Computed values

At the r2SCAN level, orthorhombic La<sub>2</sub>Zn<sub>5</sub>In (space group Amm2) shows a volume of the unit cell (Z = 2) of 340.2 Å³.
According to PBEsol, monoclinic zirconium silicate (space group C2/m) has a cell volume of 290.6 Å³ and a number of formula units Z of 4.
At the TM level, hexagonal HfCu<sub>2</sub> (space group P6/mmm) shows a unit cell volume of 43.54 Å³, a number of atoms in the cell of 3 and a volume per atom of 14.51 Å³.
At the r2SCAN level, Tb6AuTe5 (space group C2/m, #12) shows a cell volume V (24 atoms) of 703.9 Å³ and a volume per atom of 29.33 Å³.
According to PBEsol, tetragonal NbMoF<sub>6</sub> (space group P4/mmm) (remark: doubtful) has a volume of the conventional unit cell of 134.8 Å³ and a number of atoms in the cell of 8.
According to PBEsol, ZrTiN2 (space group C2/m) has a cell volume V (16 atoms) of 170.4 Å³.
At the r2SCAN+rVV10 level, Sc4SbTe3 (space group I4/mmm) shows a volume of the unit cell of 403.7 Å³, a number of formula units Z of 2 and a volume per atom of 25.23 Å³.
At the r2SCAN level, triclinic In<sub>3</sub>GaAl<sub>2</sub>N<sub>3</sub>AsP<sub>2</sub> (space group P1) shows a volume of the conventional unit cell of 213.6 Å³, a number of atoms in the cell of 12 and a volume per atom of 17.80 Å³.